First-principles data

When Rb2NiPu3O12 (space group R-3m) is calculated with DFT-HSE06, the calculated smallest direct gap is 2.17 eV. We ran r²SCAN+rVV10 on a PtSeS/ZrNI van der Waals heterostructure and found that its binding energy Eb is 15.04 meV/Å^2, its interlayer distance d is 3.542 Å and its interface dipole energy is 0.182 eV. When C₆H₄N₂S₂ (space group P2₁/c) is calculated with r²SCAN+rVV10, the stiffness matrix element C46 is 2.6 GPa. We ran r²SCAN+rVV10 on 121Sb Mössbauer spectroscopy of La₄GeSbS₂ (space group P2/m) and found that its Sb isomer shift δ (vs. InSb) is 1.10 mm/s, its e²qQ for Sb is -1.05 mm/s, its Sb-site Vzz is 2.39 ×10²¹ V/m² and its Sb quadrupolar asymmetry parameter ηQ is 0.80. We ran DFT-r2SCAN on the Sc₃Zr₂Co₂(001) surface (space group C2/m) (terminated by Sc over Co) and found that its out-of-plane displacement of outer scandium atoms (positive away from the slab centre) is -0.21 Å. We ran rVV10 on Pb₄Te₂Br₃Cl (space group Cm) and found that its volume per atom is 34.9 Å³/atom. When TiN on GaAs is measured, the Schottky barrier for electrons is 0.61 eV (298 K, FATFET gate, oxygen-containing evaporated TiN film under Au, ideality factor 1.12, forward I-V). We ran r²SCAN with HSE06 band edges on TiN on top of GaAs(100) (remark: this method failed a lab check: a barrier's change between two contacts on one III–V crystal; this method failed a lab check: a barrier's change between two nitrides or other such compounds on Si or Ge) and found that its Schottky barrier height for electrons is 0.954 eV and its Schottky barrier height for holes is 0.272 eV. We ran HSE06+BSE on a two-dimensional structure of InCl₃ (keeping the InBr₃ lattice) and found that its EB of the lowest-lying direct exciton is 2.166 eV and its lowest optically allowed excitonic transition energy is 2.883 eV.